orthorhombic NbOBrF in Imm2, #44 by r2SCAN+rVV10 → unit cell volume 292.8 Å³, number of formula units Z 4, volume per atom 18.30 Å³
tetragonal CaVO2 in I41/amd, #141 by DFT (r2SCAN) → unit cell volume (Z = 4) 186.4 Å³, volume per atom 11.65 Å³
rhombohedral TaSe2 in R-3m, #166 by HSE06+D3(BJ) → unit cell volume (hexagonal axes) 186.4 Å³, number of atoms in the cell 9, volume per atom 20.71 Å³
hexagonal Lu in P63/mmc, #194 by AM05 → unit cell volume 55.74 Å³, number of atoms in the cell 2, volume per atom 27.87 Å³
SnPtTe4 in C2/m by DFT (PBEsol) → unit cell volume (12 atoms) 327.6 Å³
tetragonal Hf2TaSi2 in P4/mbm, #127 by r2SCAN+rVV10 → unit cell volume 169.7 Å³, number of formula units Z 2
Sr2NbN3 in C2/c by DFT (r2SCAN) → unit cell volume (Z = 8) 851.4 Å³
triclinic HgPF6Br in P1, #1 by r2SCAN+D3(BJ) → unit cell volume (Z = 1) 140.4 Å³
orthorhombic In3GaSbAs3 in Amm2, #38 by hybrid DFT (HSE06) → unit cell volume 457.5 Å³, number of formula units Z 2
rhombohedral SiSbSe3 in R-3, #148 by HSE06+D3 → unit cell volume (hexagonal axes, 30 atoms) 801.9 Å³
cubic SrCl2 by DFT (PBE) → unit cell volume 352.9 Å³, number of formula units Z 4
cubic Si5C3 in P-43m, #215 by DFT (r2SCAN) → unit cell volume 100.2 Å³, number of atoms in the cell 8, volume per atom 12.52 Å³
cubic Cu3Ga in Pm-3m, #221 by hybrid DFT (HSE06) → unit cell volume 50.33 Å³, number of atoms in the cell 4
MgLa12Fe6 in Immm by DFT (PBE) → unit cell volume (38 atoms) 1076 Å³, volume per atom 28.32 Å³
triclinic C9H13N3O in P-1, #2 by r2SCAN+rVV10 → unit cell volume 442.5 Å³, number of atoms in the cell 52, volume per atom 8.510 Å³
AgZrF6 in I4/mmm by DFT (r2SCAN) → unit cell volume (Z = 2) 301.6 Å³
rhombohedral Rb2AcSe2 in R-3m, #166 by r2SCAN+rVV10 → unit cell volume (hexagonal axes, Z = 3) 673.2 Å³
CaO by PET-OMat-S+D3(BJ) (machine-learned potential) → unit cell volume (Z = 4) 110.1 Å³, volume per atom 13.77 Å³
trigonal Sc6HfTa2C6N3 in P-3m1, #164 by DFT (r2SCAN) → unit cell volume 212.2 Å³, number of atoms in the cell 18
In2WO7 in P-1 by r2SCAN+rVV10 → unit cell volume (Z = 8) 996.8 Å³
orthorhombic ZnTi2GeS6 in Imma, #74 by DFT (r2SCAN) → unit cell volume 1570 Å³, number of formula units Z 8, volume per atom 19.62 Å³
triclinic Cd4HfSn3O12 in P-1, #2 by DFT (r2SCAN) → unit cell volume 245.0 Å³, number of formula units Z 1, volume per atom 12.25 Å³
cubic ZrTe in Fm-3m, #225 by DFT-LDA → unit cell volume (Z = 4) 189.3 Å³
Cs2HgO2 in I4/mmm by DFT (r2SCAN) → unit cell volume (Z = 2) 284.1 Å³